Formula; Symmetry; Case; Method; Remark; Surface energy [J/m2]
CrAsTe; P213; (001)-oriented surface, 12.5 Å thin film; DFT-PBEsol; -; 0.82
stannite Ag2ZnSiSe4; I-42m; (102) surface; DFT-r2SCAN; -; 0.35
Hf2O; Pnnm; (201)-oriented surface; DFT-r2SCAN; -; 2.15
Ti9O2N4; P-3c1; (11-21)-oriented surface; DFT-r2SCAN; -; 2.47
ZnAg2SiSe3S; Cm; (001)-oriented surface; DFT-r2SCAN; -; 0.40
Ta2Nb2CN; P3m1; (11-20) surface, 9.3 Å film; r2SCAN+rVV10; -; 3.50
kotulskite (palladium monotelluride); -; (10-10)-oriented surface, 7.2 Å thin film; DFT-r2SCAN; -; 0.41
InAl3PAs3; R3m; (11-20) surface, 4.1 Å film; PET-OMAD-S (machine-learned potential); -; 0.66
CuY2Ge3; P6/mmm; (20-21)-oriented surface; r2SCAN+rVV10; -; 1.10
Bi3TeO9B; P63; (10-10)-oriented surface, terminated by half a plane of O over half a plane of O and O; DFT-r2SCAN; -; 0.88
AlZn5La2; Cmcm; (132)-oriented surface; r2SCAN+rVV10; -; 1.20
Mn6Fe7; R3m; (10-11) surface; DFT-r2SCAN; -; 2.29
AlCu4Sc; Cmmm; (110)-oriented surface; DFT-r2SCAN; -; 1.63
andalusite-type Al2GeO5; -; (110)-oriented surface, terminated by 2 O over half a plane of Al2Ge2O2 and O; DFT-r2SCAN; -; 0.81
Mo3Ti; Cmmm; (010)-oriented surface, 9.0 Å thin film; WC; doubtful: it includes the strain energy of another functional's geometry; 2.78
Ga4La9; I4/m; (101)-oriented surface, 9.3 Å thin film; r2SCAN+D3(BJ)+SOC; doubtful: it includes the strain energy of another functional's geometry; 0.99
VZr27Te26; P-6m2; (0001)-oriented surface; DFT-PBEsol; -; 1.51
Zr2LiN3; Cmcm; (110)-oriented surface; DFT-r2SCAN; -; 1.16
Ir3Ba2O9; I23; (310)-oriented surface; DFT-r2SCAN; -; 1.13
IrBa8O2; C2/m; (110)-oriented surface, terminated by Ba over Ba and O; r2SCAN+rVV10; -; 0.30
HfZrO4; P21; (10-1) surface, ending in 2 O over O; DFT-r2SCAN; -; 1.72
Ag2Zn2ThSiO12As2; C2/c; (110)-oriented surface; DFT-r2SCAN; -; 0.60
ZrVF6; Fm-3m; (100) surface, ending in half a plane of F over ZrVF4, 2 F and ZrVF4; r2SCAN+U; -; 0.46
Nb3Bi2Te5; R3m; (11-20)-oriented surface; r2SCAN+rVV10; -; 1.31